Calculated properties

strontium lanthanum selenide (SrLa₂Se₄) [I4̄2d, #122]
functional: r2SCAN+rVV10
mean Sr Bader volume: 18.4 Å^3
mean La Bader volume: 21.6 Å^3
mean Se Bader volume: 32.0 Å^3

sodium zinc phosphide (NaZnP) [P4/nmm, #129], lithium-on-zinc substitution
functional: r2SCAN with HSE06 band edges
transition level ε(0/1-) measured from the VBM: 0.04 eV
transition level ε(0/1-) measured down from the CBM: 1.73 eV

C₁₅H₉ClO₂ [P1̄, #2]
functional: r2SCAN+rVV10
mean C Bader volume: 10.2 Å^3
mean H Bader volume: 6.6 Å^3
mean O Bader volume: 15.1 Å^3
mean Cl Bader volume: 31.3 Å^3

AgPbPuO5 [C2/c]
functional: r2SCAN meta-GGA
electron effective mass: 5.70 mₑ

Ag₂Bi₂O₂SeS [P4mm, #99], electrons as charge carriers
functional: HSE06 + spin-orbit coupling
(S²σ/τ)_max at T = 300 K: 2.3 ×10¹⁰ W/(m K² s)
(S²σ/τ)_max at T = 600 K: 7.6 ×10¹⁰ W/(m K² s)
(S²σ/τ)_max at T = 900 K: 16 ×10¹⁰ W/(m K² s)

Y2BiIrO8 [Cmmm]
functional: HSE06 hybrid DFT
largest unsigned sphere-projected magnetic moment among iridium sites: 0.88 μB
largest unsigned sphere-projected magnetic moment among oxygen sites: 0.22 μB

Rh(001) on La2SiO5(−101) (X1 oxyorthosilicate structure)
functional: r2SCAN+rVV10 with HSE06 band edges
Φ_Bn: 3.07 eV

Zn₄TeSe₃ [R3m, #160]
functional: HSE06 + spin-orbit coupling
thermopower S (undoped, T = 900 K): -350 uV/K

barium samarium selenide (BaSm₂Se₄) [Pnma, #62]
functional: r2SCAN+rVV10
Ba 5p orbital occupancy per atom: 6.0
band center ε_5p − E_VBM of occupied Ba states: -12.50 eV
Sm 5d orbital occupancy per atom: 1.8
Se 4p orbital occupancy per atom: 4.9
band center ε_4p − E_VBM of occupied Se states: -1.76 eV

lanthanum bismuth arsenide (La₆BiAs₅) [C2/m, #12]
functional: r2SCAN+rVV10
5d-projected local density of states at the Fermi level per eV per lanthanum atom: 0.029
4f-projected local density of states at the Fermi level per eV per lanthanum atom: 0.009
6s-projected local density of states at the Fermi level per eV per bismuth atom: 0.00
6p-projected local density of states at the Fermi level per eV per bismuth atom: 0.062
4s-projected local density of states at the Fermi level per eV per arsenic atom: 0.00
4p-projected local density of states at the Fermi level per eV per arsenic atom: 0.030

barium niobium fluoride (Ba₃NbF₁₀) [Cmcm, #63]
functional: r2SCAN shifted to the HSE06 gap
lowest photon energy with direct absorption coefficient α_dir ≥ 1 μm⁻¹: 5.83 eV
calculated offset of the absorption onset above the band gap: 2.31 eV
lowest photon energy with direct absorption coefficient α_dir ≥ 10 μm⁻¹: 8.95 eV
direct optical absorption coefficient α at λ = 589 nm: 0.00 per μm
η_max of an ideal 0.5 μm thick solar cell (direct transitions only): 0.2 %

calcium neodymium ruthenium oxide (Ca₂NdRuO₆) [Pc, #7]
functional: HSE06 hybrid DFT
remark: 4f levels left out
calculated E_g (direct): 2.87 eV